Simulation summary

formula; symmetry; system; functional; result; experiment
Co3MnN; No. 221; transition: Curie; PBE force theorem; "Curie-Weiss temperature by the force theorem 900 K; magnon bandwidth by the force theorem 526 meV; spin-wave stiffness by the force theorem 464 meV Å²"; -
cubic MnTlCl3; -; transition: Néel; PBE force theorem; "Curie-Weiss temperature by the force theorem -678 K; magnon bandwidth by the force theorem 74 meV; magnon speed by the force theorem 32.2 km/s"; Curie-Weiss temperature = -231 K (powder, fit above 160 K)
Cr5RbTe4Se4; No. 12; transition: Curie; PBE force theorem; "Curie-Weiss temperature by the force theorem 250 K; magnon bandwidth by the force theorem 69 meV; spin-wave stiffness by the force theorem 120 meV Å²"; -
Cu3Au-type Ni3Mn; -; transition: Curie; PBE force theorem; "Curie-Weiss temperature by the force theorem 1111 K; magnon bandwidth by the force theorem 186 meV; spin-wave stiffness by the force theorem 452 meV Å²"; -
IrCo7; No. 225; transition: Curie; PBE force theorem; "Curie-Weiss temperature by the force theorem 1373 K; magnon bandwidth by the force theorem 632 meV; spin-wave stiffness by the force theorem 481 meV Å²"; -
Cu5F14; No. 2; transition: Curie; LDA force theorem; "Curie-Weiss temperature by the force theorem -151 K; magnon bandwidth by the force theorem 302 meV"; -